Computed values

Calculations on hexagonal Cu2Ni5Ru [No. 187] with PBEsol+DMFT yield a linear specific heat coefficient γ of 127.36 mJ/(mol K²).
Calculations on tetragonal ammonium tetrafluoroaluminate (NH4AlF4) [No. 135] with r2SCAN+rVV10 yield a vibrational contribution to the entropy at 50 K of 8 J/(mol K), a vibrational contribution to the entropy at 100 K of 31 J/(mol K), a vibrational contribution to the entropy at 200 K of 86 J/(mol K), a vibrational contribution to the entropy at 298 K of 135 J/(mol K), a vibrational contribution to the entropy at 600 K of 245 J/(mol K) and a vibrational contribution to the entropy at 1000 K of 343 J/(mol K).